According to HSE06, a neutral H interstitial in MgHfNi4 in F-43m (24-atom cell) has a density of states within about 0.4 eV of the Fermi level of 0.459 states/eV per atom. At the HSE06 + spin-orbit coupling level, electrons in monoclinic CsC2N5 in C2/c shows a highest power factor over relaxation time (300 K) of 8.0 ×10¹⁰ W/(m K² s), a highest power factor over relaxation time (600 K) of 10 ×10¹⁰ W/(m K² s) and a highest power factor over relaxation time (900 K) of 12 ×10¹⁰ W/(m K² s). At the LDA level, tetragonal Ag3BiSe4 in I-42m (+2.4% biaxial strain in the (001) plane) shows a density of states within about 0.2 eV of the Fermi level of 0.586 states/eV per atom. According to r²SCAN, monoclinic CrTi2HfC4 in Cm has a calculated band gap of 0.00 eV. According to r²SCAN, Ba2ZnReO6 in Fm-3m has a site moments (Re) of 0.45 μB. At the GGA-PBEsol level, cubic Sc2RhPd in Fm-3m shows a volume of 16.8 Å³/atom. According to r²SCAN, tetragonal SmCu4P2 in P4_2/mnm (remark: 4f moments left out) has a net magnetic moment of 0.00 μB/atom. At the LDA level, monoclinic Nb5VMo2 in C2 (-4.5% uniaxial strain along [100]) shows a density of states within about 0.2 eV of the Fermi level of 0.965 states/eV per atom. According to r²SCAN, monoclinic La2P3N7 in C2/c (at 600 K) has a cubic forces at classical thermal displacements percent of harmonic of 17, a four phonon percent of heat carrying phonons scattering of 5 and a tunnelling percent of conductivity of 9. According to r2SCAN+rVV10 with HSE06 band edges, KCl (110)/CuInS2 (110) has a valence offset (film less substrate) of -3.15 eV and a conduction offset (film less substrate) of 2.25 eV. According to r²SCAN, tetragonal CaLa2Pt2 in P4/mbm (remark: metallic, and in good metals electrons carry most of the heat) has a bulk over shear modulus of 4.33, a longitudinal sound speed of 3.20 km/s, a transverse sound speed of 1.34 km/s, a mean sound speed of 1.52 km/s, a Debye temperature of 151 K and a minimum lattice thermal conductivity of 0.37 W/(m K). At the r²SCAN level, rhombohedral Ga2Al2N3P in R3m shows a lattice constant a of 3.282 Å, a lattice constant c of 33.03 Å, a density of 4.307 g/cm³, a mean distance to the nearest neighbour of 1.979 Å, a shortest distance from N to its first shell of neighbours of 1.891 Å and a longest distance from N to its first shell of neighbours of 1.995 Å. According to r²SCAN, orthorhombic ScTaP in Pnma (at 300 K) has a median free path (heat carriers) of 85 nm, a median speed (heat carriers) of 3.1 km/s and a median lifetime (heat carriers) of 23 ps. According to r2SCAN+rVV10, monoclinic KAgZnBr4 in P2_1/m has a mean Bader basin volume (K) of 22.2 Å³, a mean Bader basin volume (Ag) of 21.3 Å³, a mean Bader basin volume (Zn) of 12.9 Å³ and a mean Bader basin volume (Br) of 36.3 Å³. At the r²SCAN level, the (010) surface plane of monoclinic VMo2 in P2_1/m (10.9 Å film) shows a work function of 4.59 eV. According to r2SCAN+rVV10, monoclinic Tl2HfSe3 in P2_1/m has a calculated least direct gap of 0.79 eV and a calculated band gap with spin-orbit coupling of 0.61 eV. At the r²SCAN level, tetragonal Nb4Ni4Si7 in I4/mmm shows a mean on site force constant (Nb) of 211 N/m, a mean on site force constant (Ni) of 179 N/m and a mean on site force constant (Si) of 182 N/m. According to r2SCAN+rVV10, the ML ZrS2/Pt (100) interface (remark: the sheet didn't stay whole) has a unrelaxed work of separation of 1.992 J/m², a spacing of 2.085 Å, a work function of the contact of 5.799 eV and a change of vacuum level on adding the sheet of -0.438 eV. According to GGA-PBEsol, HfCuGe in P63/mmc has a formation energy of -0.51 eV/atom. At the HSE06 level, rhombohedral YSc(BO3)2 in R-3 shows a calculated band gap of 6.61 eV. According to r²SCAN, Li2ZrF6 in P21/c has a hole mass (at 6° from the normal to the bc plane) of 5.0 m_e, a hole mass (along b) of 18 m_e and a hole mass (at 6° from c) of 20 m_e. At the r²SCAN level, the (001) surface of Zr3ZnO in Cmcm (ending in ZrZn over Zr) shows a work function of 3.81 eV. According to r²SCAN, P migration by the interstitial mechanism in La2O3 in P-3m1 (hexagonal, charge +5) (remark: The lowest form's or the saddle's largest moves, in the smaller cell and then in HSE06, add up to over 0.8 Å, so HSE06's value is less sure) has a migration barrier (within the (0 0 1) plane) of 2.63 eV and a upper bound on the migration barrier (in all three dimensions) of 3.74 eV. According to r²SCAN, Y3PdO6 in R-3 has an energy above hull of 87 meV/atom, a cohesive energy of 6.34 eV/atom and a density of 5.50 g/cm³. At the r²SCAN level, hexagonal YAg3Zn2 in P6_3/mmc shows an elastic constant (C11) of 137 GPa, an elastic constant (C12) of 85.4 GPa, an elastic constant (C13) of 58.3 GPa, an elastic constant (C33) of 94.8 GPa and an elastic constant (C44) of 23.5 GPa. According to r²SCAN, tetragonal PrTiGe in P4/nmm has a plasma frequency of 1.62 eV, a rms Fermi velocity of 2.17 ×10⁵ m/s, a resistivity times mean free path of 44.4 ×10⁻¹⁶ Ω m², a lowest plasma frequency of 1.59 eV, a highest plasma frequency of 1.67 eV and a resistivity times mean free path along best axis of 39.5 ×10⁻¹⁶ Ω m². According to rev-vdW-DF2, tetragonal CHN (at 1 GPa) has a volume of 11.6 Å³/atom. According to r²SCAN, CdHfN2 in R-3m (+1.6% biaxial strain in the (0001) plane, other dimensions held) (remark: without LO-TO splitting) has a highest zone-center phonon frequency of 590 cm-1. According to vdW-DF3-opt2, gamma-copper monobromide in F-43m has a formation energy of -0.24 eV/atom. When it is measured, the formation enthalpy is -104.6 kJ/mol, or -0.5421 eV/atom (sphalerite). According to r²SCAN, In2Al in I4/mcm has a reflectance (450 nm) of 89 %, a reflectance (550 nm) of 89 %, a reflectance (633 nm) of 89 % and a reflectance (650 nm) of 89 %. According to r2SCAN+rVV10 with HSE06 band edges, Zr(0001) on TeO2(101) (paratellurite structure) (remark: the interface didn't stay intact) has an electron barrier of 2.01 eV. At the r²SCAN level, Co_i migration in α-quartz germanium(IV) oxide (q=+2, unpaired electrons: 3) shows a migration barrier (along [0 0 1]) of 0.24 eV and a upper bound on the migration barrier (in all three dimensions) of 1.59 eV.